First-principles data

1. MnAuS2 (R-3m): r2SCAN meta-GGA calculated insulating-spin bandgap 1.26 eV
2. Ti2CoCu (P4/mmm), on the lattice of Ti2CoAu: HSE06 hybrid DFT calculated electronic band gap 0.0 eV
3. InCu2Th (P63/mmc): r2SCAN meta-GGA spectral width of the hyperbolic regime 0.00 eV, mean imaginary dielectric constant ε₂ due to interband transitions at wavelengths of 800 to 2500 nm 35
4. Na2BO2(OH) (Pnma), holes: HSE06 + SOC thermopower at 600 K for a doping level of 1e+18 cm⁻³ 794 μV K⁻¹, thermopower at 600 K for a doping level of 1e+19 cm⁻³ 596 μV K⁻¹, thermopower at 600 K for a doping level of 1e+20 cm⁻³ 398 μV K⁻¹, thermopower at 600 K for a doping level of 1e+21 cm⁻³ 200 μV K⁻¹